Computed values

When K3Na3CoBr8 (space group R-3m) is calculated with r2SCAN+U+rVV10, the mean K Bader volume is 21.4 Å^3, the mean Na Bader volume is 9.7 Å^3, the mean Co Bader volume is 12.2 Å^3 and the mean Br Bader volume is 41.3 Å^3.
When C4H12N18O4Zn (space group P21/c) is calculated with r2SCAN+rVV10, the mean Zn Bader volume is 9.2 Å^3, the mean C Bader volume is 4.9 Å^3, the mean O Bader volume is 18.4 Å^3, the mean N Bader volume is 12.3 Å^3 and the mean H Bader volume is 1.9 Å^3.
When LiTi2CoIr2Al2 (space group #115) is calculated with r2SCAN, the mean Li Bader volume is 3.0 Å^3, the mean Ti Bader volume is 9.7 Å^3, the mean Co Bader volume is 14.1 Å^3, the mean Ir Bader volume is 29.9 Å^3 and the mean Al Bader volume is 6.8 Å^3.
We ran r2SCAN on Ga2AlCrSe6 (space group #15) and found that its mean Ga Bader volume is 14.5 Å^3, its mean Al Bader volume is 5.6 Å^3, its mean Cr Bader volume is 11.1 Å^3 and its mean Se Bader volume is 29.5 Å^3.
When MgPd4P2 (space group #65) is calculated with r2SCAN, the mean Mg Bader volume is 6.3 Å^3, the mean Pd Bader volume is 18.1 Å^3 and the mean P Bader volume is 14.8 Å^3.
When YPt2Al3 (space group #12) is calculated with r2SCAN, the mean Y Bader volume is 15.6 Å^3, the mean Pt Bader volume is 34.5 Å^3 and the mean Al Bader volume is 7.7 Å^3.
We ran r2SCAN on LiHgPdF6 (space group #102) and found that its mean Li Bader volume is 3.3 Å^3, its mean Hg Bader volume is 18.0 Å^3, its mean Pd Bader volume is 12.5 Å^3 and its mean F Bader volume is 14.2 Å^3.
When monoclinic FeNbO4 (space group #13) is calculated with r2SCAN+U, the mean Fe Bader volume is 7.6 Å^3, the mean Nb Bader volume is 9.1 Å^3 and the mean O Bader volume is 12.2 Å^3.
We ran r2SCAN on RhCuB (space group #43) and found that its mean Rh Bader volume is 14.8 Å^3, its mean Cu Bader volume is 11.8 Å^3 and its mean B Bader volume is 7.3 Å^3.
When Zr2Ni2In (space group P4/mbm) is calculated with r2SCAN, the mean Zr Bader volume is 14.3 Å^3, the mean Ni Bader volume is 17.3 Å^3 and the mean In Bader volume is 22.3 Å^3.
When CaBi2Ta2O9 (space group #12) is calculated with r2SCAN, the mean Ca Bader volume is 12.0 Å^3, the mean Bi Bader volume is 19.9 Å^3, the mean Ta Bader volume is 8.9 Å^3 and the mean O Bader volume is 13.6 Å^3.
When MgFeGe2O6 (space group #15) is calculated with r2SCAN+U, the mean Mg Bader volume is 4.8 Å^3, the mean Fe Bader volume is 9.3 Å^3, the mean Ge Bader volume is 7.8 Å^3 and the mean O Bader volume is 13.6 Å^3.